Simulation summary

| compound | space group | method | result |
|---|---|---|---|
| RbBiAuCl6 | C2 | r²SCAN+rVV10 | cell volume 580.3 Å³; number of atoms in the cell 18 |
| AgCu2TaS4 | P-42m, tetragonal | r²SCAN+rVV10 | cell volume 178.2 Å³; number of atoms in the cell 8 |
| YAlAs2 | I41/amd, tetragonal | r²SCAN+rVV10 | cell volume 348.2 Å³; number of formula units Z 4 |
| Fe3Al4 | C2/m, monoclinic | DFT (PBEsol) | cell volume (42 atoms) 546.5 Å³; volume per atom 13.01 Å³ |